Simulation summary

HISS run on PdPt₂Sb₂ [R3̄m] finished: unit cell volume (hexagonal axes) = 293.6 Å³, number of atoms in the cell = 15